Calculated properties

Within r²SCAN+rVV10, C4H12Cu2F4N2O4 [C2/c] is found to have an energy above hull of 156 meV/atom, a cohesive energy of 4.13 eV/atom and a density of 2.37 g/cm³.